Calculated properties

Calculations on tetragonal Sr$_{4}$P$_{2}$O(001) with a tetragonal yttrium pyrogermanate (001) overlayer with r2SCAN+rVV10 yield a shortest interatomic distance across the interface of 2.40 angstrom.

With r2SCAN+rVV10, we obtain for monoclinic Al$_{2}$Ge$_{2}$O$_{7}$(110) with a hexagonal technetium(0001) overlayer, fit 2 a shortest interatomic distance across the interface of 2.12 angstrom and a dipole-induced potential shift at the interface of 0.399 eV.

Calculations on cubic Ca$_{3}$SnO(110) with a cubic YZn(110) overlayer with r2SCAN+rVV10 yield a shortest interatomic distance across the interface of 3.11 angstrom and a dipole-induced potential shift at the interface of 1.36 eV.

With r2SCAN+rVV10, we obtain for rhombohedral Sb$_{2}$TeSe$_{2}$(0001) with a trigonal platinum ditelluride (0001) overlayer a shortest interatomic distance across the interface of 3.75 angstrom.

With r2SCAN+rVV10, we obtain for rhombohedral La$_{4}$Ti$_{3}$O$_{12}$(10$\bar{1}$4) with a cubic carbon(100) overlayer a shortest interatomic distance across the interface of 1.28 angstrom.

With r2SCAN+rVV10, we obtain for P41212 SiO2(100) on R3m BaTiO3(11-20) a shortest interatomic distance across the interface of 1.60 angstrom.

Calculations on tetragonal Sr$_{3}$Ti$_{2}$O$_{7}$(001) with a tetragonal CZTS(100) overlayer with r2SCAN+rVV10 yield a shortest interatomic distance across the interface of 2.96 angstrom.

Calculations on Pm-3m FeRh(110) on Fm-3m PbSe(110) with r2SCAN+rVV10 yield a shortest interatomic distance across the interface of 2.42 angstrom.